Computed values

V₂CaO₅ (Pmmn, orthorhombic), V 2p core-level photoemission, reference: vanadium, in space group 229 by r2SCAN => initial state part of the shift 1.48 eV
La₃Si₆N₁₁ (P4bm, tetragonal), La 3d core-level photoemission, reference: fcc lanthanum, in space group 225 by r2SCAN => initial state part of the shift -2.08 eV